Simulation summary

Formula & Symmetry & Theory & Remark & Result \\
\hline
Ce$_6$Ge$_3$Br$_4$Cl$_2$ & C2/m & HSE06+D3(BJ) & another spin order may be lower & total spin moment per formula unit 6.0 μB \\
copper(I) selenide & Pnnm & r²SCAN+rVV10 & - & net magnetic moment per f.u. 0.00 Bohr magnetons \\
AlC$_2$N & R3m & HSE & - & total spin moment per formula unit 0.00 μB \\
SrLuCuSe3 & Cmcm & r²SCAN & - & total magnetic moment per formula unit 0.00 μB \\
Li2V2Si2O9 & Pbcn & r²SCAN+U & the magnetic order is undecided & magnetic moment 2.00 μB/formula unit \\
LaPb$_6$Bi & Fm$\bar{3}$m & r²SCAN & - & total spin moment 0.00 μB/formula unit \\
Li5Sn2Bi & P4/nmm & r²SCAN & - & magnetic moment per formula unit 0.00 μB \\
Bi$_2$O(SeO$_4$)$_2$ & C2/m & r²SCAN & - & magnetic moment per formula unit 0.00 μB \\
CaMoO3(SeO3) & P3 & r²SCAN+U & - & total spin moment 0.00 μB per formula unit \\
dibarium trisilicate & P2$_1$/c & r²SCAN+rVV10 & - & M$_{tot}$ 0.00 μB per formula unit \\
CaNi4Zn2 & P42/mnm & r²SCAN & the magnetic order is undecided & total magnetic moment 0.00 μB/formula unit \\
TiAgF$_6$ & P$\bar{1}$ & r²SCAN & other calculations of this phase find no net moment & total spin moment per formula unit 1.00 μB \\